Computed values

- Cs2NaMnI6 (P-3m1): r2SCAN+U+rVV10 electronic density of states N(E_F) with SO coupling 0.27 per eV per atom
- Ti3Nb3Sb2 (Pmm2): DFT-r2SCAN electronic density of states N(E_F) with SO coupling 1.16 per eV per atom
- Ti8TaNb6 (R-3): DFT-r2SCAN electronic density of states N(E_F) with SO coupling 1.21 per eV per atom, SOC-corrected cohesive energy 5.44 eV/atom
- Sr4PtAu (P4/mmm): DFT-r2SCAN electronic density of states N(E_F) with SO coupling 0.68 per eV per atom
- Pd14AuSn (Amm2): DFT-r2SCAN electronic density of states N(E_F) with SO coupling 1.26 per eV per atom
- Th2Au3Ga (Pmm2): DFT-r2SCAN electronic density of states N(E_F) with SO coupling 0.60 per eV per atom
- YMgRhPt (F-43m): DFT-r2SCAN electronic density of states N(E_F) with SO coupling 0.43 per eV per atom, SOC-corrected cohesive energy 4.91 eV/atom
- VNiPt3 (C2/c): DFT-r2SCAN electronic density of states N(E_F) with SO coupling 1.04 per eV per atom, SOC-corrected cohesive energy 5.31 eV/atom
- Ni7GaAs2Te2 (I4/mmm): DFT-r2SCAN electronic density of states N(E_F) with SO coupling 0.33 per eV per atom
- Ba2SrPt4Sb3 (P-4m2): r2SCAN+rVV10 electronic density of states N(E_F) with SO coupling 0.42 per eV per atom
- TlNi(SO4)2 (C2/m): r2SCAN+U electronic density of states N(E_F) with SO coupling 0.08 per eV per atom
- Na2TaVSe4 (P-6m2): DFT-r2SCAN electronic density of states N(E_F) with SO coupling 0.12 per eV per atom
- Rb4Pa3PuSe8 (R-3m): r2SCAN+rVV10 electronic density of states N(E_F) with SO coupling 0.50 per eV per atom
- LaPd2Au (P4/mmm): DFT-r2SCAN electronic density of states N(E_F) with SO coupling 0.23 per eV per atom
- TiPtAl (P63/mmc): DFT-r2SCAN electronic density of states N(E_F) with SO coupling 0.48 per eV per atom, SOC-corrected cohesive energy 5.44 eV/atom
- MoRuRhPt (Pmmm): DFT-r2SCAN electronic density of states N(E_F) with SO coupling 0.91 per eV per atom
- Ti2Pt3Zn (C2/m): DFT-r2SCAN electronic density of states N(E_F) with SO coupling 0.39 per eV per atom, SOC-corrected cohesive energy 5.27 eV/atom
- YMg2Au2Ga2 (R-3m): DFT-r2SCAN electronic density of states N(E_F) with SO coupling 0.51 per eV per atom
- Ca5Cu2Au (I4/mcm): DFT-r2SCAN electronic density of states N(E_F) with SO coupling 0.57 per eV per atom
- Hf4FePd (P4/mcc): DFT-r2SCAN electronic density of states N(E_F) with SO coupling 1.03 per eV per atom
- RhSb (Pnma): DFT-r2SCAN electronic density of states N(E_F) with SO coupling 0.37 per eV per atom
- Li3MnPtO6 (C2): DFT-r2SCAN electronic density of states N(E_F) with SO coupling 0.23 per eV per atom, SOC-corrected cohesive energy 4.40 eV/atom
- Ta2Ni2Ir (P4/mbm): DFT-r2SCAN electronic density of states N(E_F) with SO coupling 0.33 per eV per atom, SOC-corrected cohesive energy 6.58 eV/atom
- WMo4Cr (P4/mmm): DFT-r2SCAN electronic density of states N(E_F) with SO coupling 0.45 per eV per atom
- MgPt2Cu (Cmmm): DFT-r2SCAN electronic density of states N(E_F) with SO coupling 0.36 per eV per atom, SOC-corrected cohesive energy 4.49 eV/atom
- TiVW2 (Immm): DFT-r2SCAN electronic density of states N(E_F) with SO coupling 0.97 per eV per atom, SOC-corrected cohesive energy 6.14 eV/atom
- Y6Sb3PSe2 (C2/m): r2SCAN+rVV10 electronic density of states N(E_F) with SO coupling 0.31 per eV per atom
- MgPd12Bi3 (P4/mmm): DFT-r2SCAN electronic density of states N(E_F) with SO coupling 0.29 per eV per atom
- Cu2Au6Zn (P42/mnm): DFT-r2SCAN electronic density of states N(E_F) with SO coupling 0.33 per eV per atom
- TlCu2ZrF8 (C2/m): r2SCAN+U electronic density of states N(E_F) with SO coupling 0.39 per eV per atom
- Hg4CdSe5 (I-4m2): r2SCAN+rVV10 electronic density of states N(E_F) with SO coupling 0.00 per eV per atom
- Ca3IrAg (Fmmm): DFT-r2SCAN electronic density of states N(E_F) with SO coupling 0.45 per eV per atom